First-principles data

ZrFe2Sr3O9 (space group P-3m1) by r2SCAN+U => shortest Fe–O distance 1.91 Å, shortest Zr–O distance 2.05 Å, shortest Sr–O distance 2.72 Å